Crystal  Symmetry  System  Functional  Remark  Defect formation energy with E_F halfway between the VBM and CBM [eV]
tetragonal Ba3Y2O6  I4/mmm  O_{i}, growth conditions most conducive to defect formation  r²SCAN with HSE06 band edges  further charges may be stable  -1.07
rhombohedral CsPrS2  R-3m  Zr_{Pr}, growth conditions most conducive to defect formation  r²SCAN+rVV10 with HSE06 band edges  further charges may be stable  -0.42
monoclinic KCu4AsS4  P21  S_{i}, growth conditions most conducive to defect formation  r²SCAN with HSE06 band edges  further charges may be stable  1.42
double perovskite La2ZnPtO6  -  Pt_{La}, growth conditions most conducive to defect formation  r²SCAN with HSE06 band edges  further charges may be stable  2.74
orthorhombic perovskite LaTmO3  -  Tm_{i}, growth conditions most conducive to defect formation  r²SCAN with HSE06 band edges  -  2.03
Ag2MgSiTe4  I-42m  Eu on Ag's site, in the growth that favours it most  r²SCAN+rVV10 with HSE06 band edges  further charges may be stable  1.87
Li2GeF6  P42/mnm  As on Ge's site, in the growth that favours it most  r²SCAN with HSE06 band edges  further charges may be stable  0.34
KBH4  P42/nmc  Ge on B's site, in equilibrium with the phases into which the crystal would decompose  r²SCAN with HSE06 band edges  -  2.45
trigonal Mg2ZnP2  P3m1  Li_{Mg}, 1a site at x = 0, y = 0, z = 0, growth conditions giving the lowest defect formation energy  r²SCAN with HSE06 band edges  -  0.21
C4H4BrN2NaO3  C2/c  F on O's site, site 8f at 0.15 0.36 0.86, in equilibrium with the phases into which the crystal would decompose  r²SCAN+rVV10 with HSE06 band edges  -  2.27
rhombohedral Cd5SeS4  R3m  V_{Se}, growth conditions most conducive to defect formation  r²SCAN+rVV10 with HSE06 band edges  further charges may be stable  0.84
monoclinic NH4Y(C2O4)(SO4)·H2O  P21/c  V_{H}, defect on 4e at 0.03, 0.59, 0.26, at the chemical potentials of the phases the host would decompose to  r²SCAN+rVV10 with HSE06 band edges  -  2.21
monoclinic Cu2CdGeTe3S  Cm  Dy_{Cd}, growth conditions most conducive to defect formation  r²SCAN+rVV10 with HSE06 band edges  -  1.99
orthorhombic Cd4Te3Se  Pmm2  N_{Se}, growth conditions most conducive to defect formation  r²SCAN+rVV10 with HSE06 band edges  -  2.79
tetragonal ZnBeGe2N4  I-4  Li_{Zn}, atomic chemical potentials pinned by the products of host decomposition  r²SCAN with HSE06 band edges  further charges may be stable  0.87
high-temperature yttrium borohydride  -  Y_{i}, atomic chemical potentials pinned by the products of host decomposition  r²SCAN with HSE06 band edges  further charges may be stable  1.63
stannite Ag2CdSnS4  -  V_{Cd}, growth conditions most conducive to defect formation  r²SCAN+rVV10 with HSE06 band edges  further charges may be stable  1.64
CdP4  P21/c  interstitial H, in the growth that favours it most  r²SCAN with HSE06 band edges  -  1.56
trigonal Fr3Lu(PO4)2  P-3m1  V_{Fr}, defect at 2d (1/3, 2/3, 0.23), optimal synthesis conditions for its formation  r²SCAN with HSE06 band edges  further charges may be stable  -0.63
spinel Er2MgSe4  -  Li_{Mg}, growth conditions most conducive to defect formation  r²SCAN+rVV10 with HSE06 band edges  further charges may be stable  0.26
monoclinic Sr4O(SeO3)Se2  Pm  V_{O}, 1a site at x = 0.88, y = 0, z = 0.59, growth conditions giving the lowest defect formation energy  r²SCAN with HSE06 band edges  further charges may be stable  0.71
triclinic CaSi2O5  P-1  Ca_{i}, growth conditions most conducive to defect formation  r²SCAN with HSE06 band edges  further charges may be stable  5.55
La3ZnAlS7  P63  Zr on La's site, in the growth that favours it most  r²SCAN with HSE06 band edges  further charges may be stable  1.19
monoclinic ScSe2  C2/m  N_{Se}, most favourable growth environment for this defect, position 4i, (x, y, z) = (0.19, 0, 0.72)  r²SCAN with HSE06 band edges  further charges may be stable  2.31